* Ba3Mg3Sn8 (Immm): DFT (r2SCAN) interband ε_2 averaged over 800–2500 nm 27
* orthorhombic C2Ge5Sn (#35), under an applied pressure of 8 GPa: GFN1-xTB (tight binding) (remark: doubtful: it relaxed to a cell whose proportions differ from the given one's by over 8%) near-Fermi-level density of states (DOS, window half-width ≈ 0.2 eV) 0.199 states/eV per atom
* K2HgSnI4 (C2/m): r2SCAN+rVV10 energy above the convex hull 66 meV/atom, E_coh 2.46 eV/atom, crystallographic density D_x 4.75 g/cm^3, SOC-corrected formation energy -0.956 eV/atom
* amorphous SiO2/largely crystalline HfO2 with a layer of In oxide at 10.9×10¹⁴ cations/cm²: r2SCAN with HSE06's opening (remark: a learned potential made the glass; this method failed its lab check) calculated slab band gap 3.546 eV
* HfZrO4 (Cmmm), W on Zr's site: hybrid DFT (HSE06) ZPL for capture of a valence-band hole (initial charge state +1) 2.86 eV, E_rel (h⁺ capture at q = +1) 1.12 eV, mean energy of the phonons coupled to hole capture by a centre of charge +1 80 meV, lower-bound estimate of the Huang–Rhys parameter S for hole trapping in charge state +1 14.0, classical energy barrier for hole capture by multiphonon emission at charge +1 0.67 eV, E_em (radiative h⁺ capture, initial charge +1) 1.74 eV
* tetragonal AgAlLaY (#99): AM05 near-Fermi-level density of states (DOS, window half-width ≈ 0.2 eV) 0.764 states/eV per atom, mean Fermi speed 2.961 10⁵ m/s
* h-BN, Al interstitial defect: r2SCAN+rVV10 with HSE06 band edges (remark: further charges may be stable) trap level E_t − E_v (3+/1+) 1.62 eV, trap depth E_c − E_t (3+/1+) 3.89 eV, trap level E_t − E_v (1+/0) 3.99 eV, trap depth E_c − E_t (1+/0) 1.53 eV, trap level E_t − E_v (0/1−) 4.76 eV, trap depth E_c − E_t (0/1−) 0.76 eV
* hexagonal CuLi2P (#194): DFT (r2SCAN) average Bader charge of Li 0.86 e, average Bader charge of Cu -0.11 e, average Bader charge of P -1.61 e
* monoclinic C3H9ClSi (#11): HSE06+BSE binding energy of the first direct exciton 1.574 eV, energy of the first bright exciton 5.675 eV, n(589 nm) with excitonic effects 1.683
* rock-salt OZn, -0.5% [111] uniaxial strain: vdW-DF-cx E_strained − E_unstrained 0.220 meV/atom, uniaxial stress (tension positive) -1.403 GPa
* monoclinic AsBa6Sb2Se (#14): r2SCAN+rVV10 magnitude of e²qQ/h at the As site 31.2 MHz, max. NQR freq. (As) 16.9 MHz, EFG V_zz (Se) -3.37 ×10²¹ V/m², EFG asymmetry parameter η at the Se site 0.89
* orthorhombic BiC4F3KO12Rb3SSr3 (#25), (010) facet: r2SCAN+rVV10 surface energy γ 0.28 J m⁻²